Simulation summary

C9H10NO9Tb (space group P-1) by r²SCAN+rVV10 shifted to the HSE06 gap => refractive index at 589 nm (at 19° from a) 1.59, refractive index at 589 nm (at 30° from c) 1.76, refractive index at 589 nm (at 11° from b) 1.88
Ba2Ce3O8 (space group C2/m) by r²SCAN shifted to the HSE06 gap => refractive index at 589 nm (perpendicular to the bc plane) 1.89, refractive index at 589 nm (along c) 2.03, refractive index at 589 nm (along b) 2.06
Cs2(PF6)F2 (space group C2/m) by r²SCAN shifted to the HSE06 gap => refractive index at 589 nm (along b) 1.35, refractive index at 589 nm (at 20° from a) 1.35, refractive index at 589 nm (at 43° from c) 1.49
cesium hexabromotungstate(V) (space group C2/c) by r²SCAN+U+rVV10 shifted to the HSE06 gap => refractive index at 589 nm (at 4° from a) 2.08, refractive index at 589 nm (along b) 2.22, refractive index at 589 nm (nearly perpendicular to the ab plane) 2.54